Computed values

With r2SCAN+rVV10, we obtain for TeSeO$_4$ [Cc] an E$_{form}$ of -0.95 eV atom⁻¹.
Calculations on ordered Ba$_3$As$_{0.5}$P$_{1.5}$ [R3] with r2SCAN+rVV10 yield a ferroelectric switching barrier (upper bound) of 90.6 meV/atom, a polar double-well depth (upper bound) of 90.6 meV/atom, an upper bound on the ideal switching field of 13.8 MV/cm and an energy of the nonpolar reference structure relative to the polar phase of 90.6 meV/atom.